Calculated properties

1. TiV4O12 (P213): r2SCAN+U volume of the conventional unit cell (Z = 4) 1067 Å³, volume per atom 15.69 Å³
2. Co4 Rh1 Ru3 (Pmm2, no. 25): DFT (r2SCAN) volume of the conventional unit cell (8 atoms) 98.67 Å³
3. Ni(NH3)2C2O4 (C2/c): r2SCAN+rVV10 volume of the conventional unit cell 588.6 Å³, number of atoms in the cell 60, volume per atom 9.810 Å³
4. Au1 In1 S2 (P4_2/m, no. 84): DFT (r2SCAN) (remark: doubtful: it relaxed to a cell whose proportions differ from the given one's by over 8%) volume of the conventional unit cell (8 atoms) 238.8 Å³
5. Ba2 O6 W1 Zn1 (Fm-3m, no. 225): DFT (PBEsol) volume of the conventional unit cell 527.6 Å³, number of atoms in the cell 40
6. Hf2 N3 Ti2 (Imm2, no. 44): MACE-MPA-0 (machine-learned potential) volume of the conventional unit cell (14 atoms) 170.8 Å³
7. Al4 Co2 Rh1 Ru1 (I4/mmm, no. 139): HSE12s volume of the conventional unit cell (Z = 2) 192.5 Å³
8. Ba8 Mo1 O48 Pt8 Te7 (P312, no. 149): r2SCANh volume of the conventional unit cell (72 atoms) 1104 Å³
9. PbSb2O6-type SrSb2O6 (P-31m, no. 162): PET-OMat-S (machine-learned potential) volume of the conventional unit cell (Z = 1) 135.6 Å³
10. YBiOS2 (P4/nmm): vdW-DF3-opt2 volume of the conventional unit cell (10 atoms) 213.0 Å³
11. Al6 V1 Y1 (Fmm2, no. 42): PET-OMAD-S (machine-learned potential) volume of the conventional unit cell 533.9 Å³, number of atoms in the cell 32
12. Cd1 O1 (P4_2/mnm, no. 136): DFT (r2SCAN) volume of the conventional unit cell (Z = 4) 137.6 Å³
13. I1 Na1 O6 Ra2 (Fm-3m, no. 225): r2SCAN+D3(BJ) volume of the conventional unit cell (40 atoms) 605.1 Å³, volume per atom 15.13 Å³
14. Ga1 O4 V1 (Cmcm, no. 63): DFT (r2SCAN) volume of the conventional unit cell 276.6 Å³, number of formula units Z 4
15. As1 Pt1 Rb1 (P2_1/c, no. 14): DFT (r2SCAN) volume of the conventional unit cell (12 atoms) 336.7 Å³
16. As1 O3 Y1 (Pna2_1, no. 33): r2SCAN+rVV10 volume of the conventional unit cell (Z = 4) 272.4 Å³
17. Hf3 N4 Sr1 (P6_3/mmc, no. 194): DFT (r2SCAN) volume of the conventional unit cell 204.6 Å³, number of formula units Z 2
18. As1 Cu1 Zn1 (F-43m, no. 216): DFT (PBEsol) volume of the conventional unit cell 196.6 Å³, number of atoms in the cell 12
19. enargite Cu3AsS4: DFT (PBE) volume of the conventional unit cell 299.5 Å³, number of formula units Z 2
20. C3 Ge5 Pb4 Si4 (Imm2, no. 44): DFT (PBEsol) volume of the conventional unit cell 674.6 Å³, number of formula units Z 2, volume per atom 21.08 Å³
21. N15 Nb5 O5 Ta2 Zr5 (Cm, no. 8): DFT (r2SCAN) volume of the conventional unit cell 857.6 Å³, number of atoms in the cell 64
22. Li1 O4 Sc1 Zn2 (I-42m, no. 121): MACE-MPA-0 (machine-learned potential) volume of the conventional unit cell 199.1 Å³, number of formula units Z 2
23. Ta (Pm-3n, no. 223): EAM (force field) volume of the conventional unit cell (8 atoms) 148.4 Å³
24. K2TlGa3F12 (R-3m): DFT (r2SCAN) volume of the conventional unit cell (hexagonal axes, Z = 3) 828.9 Å³
25. Be1 Cl2 (Fm-3m, no. 225): PBE+D3 volume of the conventional unit cell (12 atoms) 211.2 Å³
26. Be3 Pb1 S3 Se1 (Pmm2, no. 25): hybrid DFT (HSE06) volume of the conventional unit cell (8 atoms) 150.7 Å³, volume per atom 18.84 Å³
27. PaCr2B6 (Immm): DFT (r2SCAN) volume of the conventional unit cell (18 atoms) 162.9 Å³
28. Sb1 Se4 Sn2 (Fdd2, no. 43): r2SCAN+rVV10 volume of the conventional unit cell 1574 Å³, number of formula units Z 8
29. normal spinel CoGa2O4: DFT (r2SCAN) (remark: not the ground state) volume of the conventional unit cell (56 atoms) 579.9 Å³, volume per atom 10.36 Å³
30. Cd1 S1 Se1 Zn1 (Pmm2, no. 25): optPBE-vdW volume of the conventional unit cell (4 atoms) 100.1 Å³, volume per atom 25.02 Å³
31. C1 Se2 W2 (R-3m, no. 166): rev-vdW-DF2 volume of the conventional unit cell (hexagonal axes) 255.8 Å³, number of formula units Z 3
32. ZrTiO4 (Cmmm): PET-MAD-S 1.6 (machine-learned potential) volume of the conventional unit cell (12 atoms) 139.4 Å³, volume per atom 11.62 Å³